Computed values

| Compound | Space group | System | Functional | Remark | Result |
|---|---|---|---|---|---|
| Sr₃Hf₃HO₈ | P1 | close pair | HISS | doubtful: it includes the strain energy of another functional's geometry | E(pair) − E(isolated defects) -1.560 eV |
| Pd₂Cu₆Ge | C2/m | - | r2SCAN meta-GGA | - | V_zz at the Pd nucleus -2.47 ×10²¹ V/m²; quadrupole asymmetry parameter for palladium 0.22; Pd NQCC (absolute value) 39.5 MHz; highest ν_NQR(Pd) 11.7 MHz; V_zz at the Ge nucleus -10.6 ×10²¹ V/m²; quadrupole asymmetry parameter for germanium 0.53 |